{"compound": "D019 Fe3Sn", "space_group": "P63/mmc", "method": "r2SCAN meta-GGA", "net moment per formula unit [μB]": 7.99}